Computed values

Q: What does harmonic phonons in HSE06 (as a correction to r2SCAN's) give for monoclinic Ti2Sc2O7 (space group #12)?
A: The vibrational entropy at 298 K (HSE06) is 189 J/(mol K), the harmonic vibrational specific heat C_v at T = 298 K calculated with HSE06 is 202 J/(mol K), the ω_upper/ω_lower of the lowest phonon gap (HSE06, 1 if none) is 1.03, the maximum HSE06 phonon frequency at Γ (no NAC) is 898 1/cm, the HSE06 imaginary soft-mode frequency (most negative value, 0 if none) is 0 1/cm and the wavenumber of the lowest-lying q = 0 optical phonon at the HSE06 level (negative for an unstable mode) is 113 1/cm.